Calculated properties

With r2SCAN meta-GGA, we obtain for Ac2CeLiS5 (Cmc21) a size of the spin moment per cerium atom with spin-orbit interaction included of 0.96 μ_B. With r2SCAN with HSE06's shift, we obtain for a-Si0.81B0.19O1.712N0.129 (remark: a learned potential made the glass) a calculated Tauc bandgap E_g of 6.883 eV and a refractive index n at λ = 633 nm of 1.489. With DFT (PBEsol), we obtain for a neutral V_Cu center (site 2 of 5) in Cu10SrZr (Pmmm) (24-atom simulation cell, with respect to the elemental phases) a formation enthalpy of 1.07 eV. With r2SCAN meta-GGA, we obtain for Ca2Ni2Zn3 (C2/m) a λ of 0.33, a relative contribution of the three lowest phonon branches to λ of 31 %, a SC transition temperature (Tc) of 0.00 K, an anisotropic T_c of 0.00 K, an electronic specific heat coefficient γ including electron-phonon enhancement of 12 mJ/(K² mol of formula units) and a total DOS at the Fermi level (both spins) of 0.52 per eV per atom. Calculations on KAgSe (P4/nmm) with DD-PBE0 yield a calculated bandgap energy of 1.56 eV. Calculations on Cl2I4PuRb2 (P-1) with r2SCAN+rVV10 yield an E_above_hull of 45 meV atom⁻¹, a cohesive energy (E_coh) of 3.23 eV atom⁻¹, a density ρ of 4.72 g/cm³ and a ΔE_f with SOC of -1.702 eV atom⁻¹. With DFT (PBEsol), we obtain for AuCu5 (P-62m) a D(E) averaged from about 0.2 eV below to about 0.2 eV above E_F of 0.315 states/eV per atom. With r2SCAN meta-GGA, we obtain for Ge4PtRh3Y2 (P-4m2) an elastic stiffness constant C11 of 208 GPa, an elastic stiffness constant C12 of 110 GPa, an elastic stiffness constant C13 of 132 GPa, an elastic stiffness constant C33 of 224 GPa, an elastic stiffness constant C44 of 56.2 GPa and an elastic stiffness constant C66 of 48.3 GPa. Calculations on Co2GaZn (P4/mmm) with r2SCAN meta-GGA yield a 400–700 nm absorption cross section per volume of a sphere in water in the small-particle limit of 17 μm²/μm³ and a 700–1350 nm absorption cross section per volume of a sphere in water in the small-particle limit of 5.2 μm²/μm³. With HSE03, we obtain for CrB-type BNi a lowest q = 0 optical phonon frequency ν_opt (minus sign if imaginary) of 201.6 cm-1. Calculations on AlGa2Zr2 (C2/m) with r2SCAN meta-GGA yield a real part of the dielectric constant at a wavelength of 633 nm of 3.1 and an imaginary permittivity ε″ at 633 nm of 21. With PET-OMat-S (machine-learned potential), we obtain for Pt2PdSi2 (P4/mbm) an elastic modulus C44 of 28.69 GPa, a polycrystalline Poisson's ratio ν (Hill average) of 0.409, a polycrystalline longitudinal elastic wave velocity v_l of 4.322 km/s, a S-wave velocity of the polycrystalline material of 1.695 km/s and a Debye temperature Θ_D from the average sound velocity of 233.3 K. With LDA+U, we obtain for CsNaCdS2 (I-4m2) a lowest q = 0 optical phonon frequency ν_opt (minus sign if imaginary) of 48.96 cm-1, an average electronic part of the relative permittivity of 4.956, a mean long-wavelength refractive index of 2.226 and a signed birefringence (n_ε − n_ω) of -0.134. Calculations on Cu7Zn (Fm-3m) with r2SCAN meta-GGA yield a volume per atom of 11.8 Å³ per atom. With HSE06 hybrid DFT, we obtain for Al on Zn's site in Zn2WO4 (C2/c) a donor level (+1/0) above E_v of 1.23 eV and a donor level (+1/0) below E_c of 0.64 eV. With r2SCAN+rVV10, we obtain for CeLi3Te3 (R-3) a size of the spin moment per cerium atom with spin-orbit interaction included of 1.03 μ_B. With r2SCAN meta-GGA, we obtain for La2Pd12Si7 (P-3) a volume per atom of 16.2 Å³ per atom. Calculations on B2Rh5SbSc2 (P4/mbm) with r2SCAN meta-GGA yield a V_zz at the Sc nucleus of 1.60 ×10²¹ V/m², an electric field gradient asymmetry η at the scandium nucleus of 0.84, an absolute value of the nuclear quadrupole coupling constant of scandium of 8.51 MHz, a highest ν_NQR(Sc) of 1.68 MHz, a V_zz at the B nucleus of -0.57 ×10²¹ V/m² and an electric field gradient asymmetry η at the boron nucleus of 0.34. With r2SCAN meta-GGA, we obtain for L12 NbCo3 (Pm-3m) a real part of the dielectric constant at a wavelength of 633 nm of 12 and an imaginary permittivity ε″ at 633 nm of 54. Calculations on CaF2 (111) [Fm-3m] with a Sn (100) [I41/amd] overlayer with r2SCAN+rVV10 yield a shortest nearest-neighbor distance across the interface of 2.94 Å and an interface dipole potential step ΔV of 0.37 eV. Calculations on Li2Hg2PSb (R3m) (-1% uniaxial strain along [1-100]) with PET-MAD-S 1.6 (machine-learned potential) (remark: without LO-TO splitting) yield a maximum zone-center phonon frequency (no LO-TO splitting) of 305 cm-1. With r2SCAN+U, we obtain for CoGa2La3O9 (P-3m1) an in-plane electron effective mass m*_ab of 0.90 m_0 and an effective mass of electrons along the crystallographic c axis of 1.2 m_0. Calculations on Ta8SeS3 (I4mm) with rev-vdW-DF2 yield a reflectance R at λ = 589 nm of 50.47 %, a n at 589 nm of 2.949, an extinction coefficient at 589 nm of 2.867, a n at 193 nm of 1.872 and an extinction coefficient at 193 nm of 2.629. With r2SCAN meta-GGA, we obtain for the (001) surface of LaPt2Sb2 (P21/m) (ending in Pt over 2 Sb) a work function φ of 4.72 eV. Calculations on the AuRbSe (102) surface (Cmcm) with r2SCAN+rVV10 yield a γ_surf of 0.33 J m-2. With r2SCAN meta-GGA, we obtain for the Cd3HgO14Ta4 (20-1) surface (C2/m) a γ_surf of 1.15 J m-2. Calculations on Al4Sb3Se (Pmm2) (in the unit cell of Sc4Sb3Se) with SevenNet-l3i5 (machine-learned potential) yield a lowest q = 0 optical phonon frequency ν_opt (minus sign if imaginary) of -76.47 cm-1. Calculations on Cd3Se4TeZn2 (R3m) with BEEF-vdW yield a volume per atom of 29.2 Å³ per atom. Calculations on K3O14V5 (P31m) with r2SCAN meta-GGA yield a bulk modulus B_0 of 44 GPa. With r2SCAN+D3(BJ), we obtain for a freestanding sheet of SSb6Te8 (Cm) (1-layer-thick film) a cleaving energy of 0.32 J m-2. With r2SCAN+rVV10, we obtain for BiSb3SeTe5 (Cm) a lattice parameter a of 20.77 Å, a lattice parameter b of 4.267 Å, a c-axis lattice parameter of 7.390 Å, a density ρ of 6.591 g/cm³, a mean nearest-neighbour distance of 3.000 Å and a lattice parameter β (conventional cell) of 96.72 °. With r2SCAN meta-GGA, we obtain for AlSr2Zn2 (Immm) an absolute value of the nuclear quadrupole coupling constant of zinc of 11.6 MHz, a highest ν_NQR(Zn) of 3.28 MHz, a V_zz at the Al nucleus of 1.55 ×10²¹ V/m², an electric field gradient asymmetry η at the aluminum nucleus of 0.12, an absolute value of the nuclear quadrupole coupling constant of aluminum of 5.49 MHz and a highest ν_NQR(Al) of 1.64 MHz.